| compound | space group | method | calculated bandgap energy [eV] |
|---|---|---|---|
| KSSiTe2Tl | No. 12 | hybrid DFT (HSE06) | 2.10 |
| AgCrF4 | No. 14 | hybrid DFT (HSE06) | 4.02 |